{"compound": "Y2MgAs2Te", "space_group": "P4/nmm", "method": "r2SCAN+rVV10", "volume of the unit cell [Å³]": 299.5, "number of atoms in the cell": 12, "volume per atom [Å³]": 24.96}
{"compound": "TiWO4", "space_group": "P21/m", "method": "r2SCAN", "volume of the unit cell (Z = 2) [Å³]": 133.8}